compound & symmetry & case & theory & remark & result \\
\hline
B3PSb2 & P3m1 & - & r2SCAN & - & volume 16 Å³ per atom \\
Mg8Zn3Ga2 & Cmmm & - & r2SCAN & - & plasma frequency 5.06 eV; rms Fermi velocity 7.63 ×10⁵ m/s; resistivity times mean free path 15.4 ×10⁻¹⁶ Ω m²; lowest plasma frequency 4.83 eV; highest plasma frequency 5.42 eV; resistivity times mean free path along best axis 13.7 ×10⁻¹⁶ Ω m² \\
PbBi4Te7 & P-3m1 & electrons & r²SCAN + spin-orbit coupling & The undoped crystal's own electrons and holes change the coefficient by 10 μV/K or more up to 10¹⁹ per cm³ at 300 K, up to 10¹⁹ at 600 K and up to 10²⁰ at 900 K, and the second set's often at heavier doping and lower temperature too. Those values, of which some even have their sign reversed, hang on the gap, and on giving electrons and holes the same relaxation time. r2SCAN usually makes a gap too narrow. HSE06 gives these bands a gap of 0.07 eV & Seebeck coefficient at 600 K (doping 1e+20 per cm³) -91 μV/K \\
Cs3NaPu2O9 & P-3m1 & - & r2SCAN & - & energy above hull 53 meV/atom; cohesive energy 4.60 eV/atom; density 6.68 g/cm³; formation energy with spin-orbit coupling -2.326 eV/atom \\
Nd5Ni6In11 & Cmmm & - & r2SCAN & - & electrons per atom (filled shells, In 5p) 2.2; band centre from the Fermi level (filled shells, In 5p) -2.99 eV \\
tetragonal TaO2(100) grown on orthorhombic FeP2(001) & - & - & r²SCAN+rVV10 & this method failed a lab check: work of separation & work of separation 2.03 J/m² \\
BaYMn2O5 & P4/mmm & - & r2SCAN & - & Neel temperature 474 K; fastest magnon speed 28 km/s \\
Y4NCl6 & Pbam & - & r²SCAN+rVV10 & - & magnetic moment 0.0 μB per atom \\
IrCu5Al6 & Immm & - & r2SCAN & - & unscreened plasma energy of free electrons 5.66 eV; least unscreened plasma energy over polarisations 5.01 eV; lowest plasmon 18.22 eV; plasmonic quality −ε1/ε2 at 633 nm 0.24; sunlight absorbed by an opaque piece 34 %; daylight through a 10 nm film 17 % \\
orthorhombic Ir2Si(100) grown on cubic YZn(100) & - & - & r²SCAN+rVV10 & - & work of separation 4.84 J/m²; shortest distance across 2.69 Å; contact potential 1.42 eV \\
hexagonal WB2(10-12) grown on tetragonal ScVO4(110) & - & - & r²SCAN+rVV10 & - & shortest distance across 1.45 Å; interface dipole -0.44 eV \\
Mg2Te3O8 & C2/c & - & r2SCAN & - & bulk modulus 50 GPa \\